Calculated properties

Task: estimate the r2SCAN result for Br on N's site in amorphous Si2N2O (mean over sites, Fermi level at the valence band's top, against solid Br2 and N2 molecules) (remark: the same calculation in HSE06 failed its lab check in oxides; a learned potential made the glass; a lower structure may be missing).
Answer: formation energy for q = +2 1.57 eV, formation energy for q = +1 2.38 eV, formation energy for q = 0 2.59 eV and formation energy for q = -1 5.47 eV

Q: What does r2SCAN give for Pt in an interstitial position (Pt_{i}) in melt-quenched amorphous SiN1.333 (at the VBM, averaged over sites, with fcc platinum as the elemental reference) (remark: the same calculation in HSE06 failed its lab check in oxides; a learned potential made the glass)?
A: The formation energy for q = +2 is 1.84 eV, the formation energy for q = +1 is 2.00 eV, the formation energy for q = 0 is 2.28 eV and the formation energy for q = -1 is 5.00 eV.

Task: estimate the r2SCAN result for a P dopant on an O site (P_{O}) in melt-quenched amorphous SnO2 (average over sites, Fermi level at the valence band maximum, references black phosphorus and molecular O2) (remark: the same calculation in HSE06 failed its lab check; a learned potential made the glass).
Answer: formation energy for q = +1 2.11 eV and formation energy for q = -1 6.81 eV

Task: estimate the r2SCAN result for a Mn dopant on a Ga site (Mn_{Ga}) in melt-quenched amorphous InGaZnO4 (mean over sites, Fermi level at the valence band's top, against δ-Mn and α-Ga) (remark: the same calculation in HSE06 failed its lab check; a learned potential made the glass).
Answer: formation energy for q = +2 -0.68 eV, formation energy for q = +1 -0.83 eV, formation energy for q = 0 0.20 eV and formation energy for q = -1 2.45 eV

Task: estimate the r2SCAN result for a P dopant on an O site (P_{O}) in melt-quenched amorphous Ta2O5 (average over sites, Fermi level at the valence band maximum, references black phosphorus and molecular O2) (remark: the same calculation in HSE06 failed its lab check; a learned potential made the glass).
Answer: formation energy for q = +1 3.41 eV, formation energy for q = 0 6.24 eV and formation energy for q = -1 8.72 eV